{"formula": "Au₅Mn₂", "sg": "C2/m, monoclinic", "xc": "r2SCAN with spin–orbit coupling", "magnetic anisotropy constant [MJ/m³]": 1.38, "magnetic anisotropy energy [meV per magnetic atom]": 0.51}
{"formula": "Pt₆Si₄Zr", "sg": "P6̄m2, hexagonal", "xc": "r2SCAN+rVV10", "computed band gap [eV]": 0.00}
{"formula": "(010)-oriented O₃PbTi surface", "sg": "C2/m, monoclinic", "case": "7.6 Å film", "xc": "SOGGA", "surface electron affinity [eV]": 2.54}
{"formula": "O₇S₃Si₂Tb₄", "sg": "I4₁/amd, tetragonal", "xc": "r²SCAN", "distance to the next valence band [eV]": 0.00}